Calculated properties

1. intermetallic Mg5Ag6Pb (space group C2/m): HSE06 unit cell volume 461.9 Å³, number of atoms in the cell 24
2. RbC (rubidium carbide) (space group Immm): r2SCAN conventional cell volume 243.4 Å³, number of formula units Z 4, volume per atom 30.43 Å³
3. ordered In0.25Ga0.75Sb (space group R3m): PBE+D3(BJ) unit cell volume (hexagonal axes) 728.9 Å³, number of atoms in the cell 24, volume per atom 30.37 Å³
4. Cs8Ni3O8 (cesium nickel oxide) (space group C2/m): r2SCAN+U+rVV10 unit cell volume 975.8 Å³, number of atoms in the cell 38
5. YVSi2 (yttrium vanadium silicide) (space group Pmc21): PBE cell volume V 139.5 Å³, number of formula units Z 2
6. HgZnSe2 (space group P3m1): PBEsol unit cell volume (4 atoms) 102.3 Å³
7. LiOH·H2O (space group Pm): r2SCAN+D4 unit cell volume (Z = 1) 44.58 Å³
8. intermetallic CaNbRu2 (space group P4/mmm): r2SCAN conventional cell volume (4 atoms) 70.44 Å³